DFT results

| crystal | symmetry | theory | unit cell volume [Å³] | number of atoms in the cell |
|---|---|---|---|---|
| Zr2MoAu | Fm-3m, #225 | HISS | 302.5 | 16 |